crystal	symmetry	case	theory	result	experiment
C2GeW	P-4m2, #115	-	r2SCAN	volume 12.8 Å³ per atom	-
F7LiNiV	C2, #5	element: Li	r²SCAN+U	energy above rivals once emptied of Li 43 meV per atom	-
PdAu2Bi3	R3m	-	r2SCAN	volume 24.6 Å³ per atom	-
Be3Pd	Pm-3m, #221	-	r2SCAN	formation energy -0.27 eV per atom	-
Rb3FeF5	P4/mmm	-	r²SCAN+U	formation energy -2.84 eV per atom	-
fluorite-type lanthanum dihydride	-	-	r²SCAN+rVV10	spin polarisation of the current, negative for the minority spin 0.0 %; root-mean-square Fermi velocity 5.53 10⁵ m/s; lowest plasma frequency of any direction 4.01 eV; resistivity times mean free path 17.2 10⁻¹⁶ Ω m²; resistivity times mean free path, along the best axis 17.2 10⁻¹⁶ Ω m²; resistivity times mean free path, along the worst axis 17.2 10⁻¹⁶ Ω m²	-
LiRbS	P4/nmm, #129	-	HSE06	calculated least direct gap 4.02 eV	-
CsCuF5	Cc, #9	-	r2SCAN	largest atomic moment 0.49 μB; magnetisation 0.10 T; lead of parallel spins over the best other order 0.0 meV per magnetic atom	-
cubic perovskite lithium barium hydride	-	-	r2SCAN	magnetic moment 0.00 μB per atom	-
Cs4Na2Pb7Tl2	C2, #5	-	r2SCAN	density 5.71 g/cm³; cohesive energy 2.21 eV/atom	-
AsGeS	C2/m, #12	-	r²SCAN+D4	density 3.96 g/cm³	-
rutile-type manganese difluoride	-	-	r²SCAN+U+rVV10	largest atomic moment 4.24 μB; magnetisation 0.00 T; lead of parallel spins over the best other order -19 meV per magnetic atom	ordered moment = 5 μB (rutile, for Mn)